{"compound": "amorphous TiO2", "system": "interstitial H, mean over sites, Fermi level at the valence band's top, against H2 molecules", "method": "HSE06", "remark": "this method failed its lab check; a learned potential made the glass; the carrier often lies away from the defect", "formation energy for q = 0 [eV]": -0.08}
{"compound": "O₄WZn", "space_group": "P1̄", "method": "r2SCAN+U", "total magnetic moment per atom [μ_B/atom]": 0.00}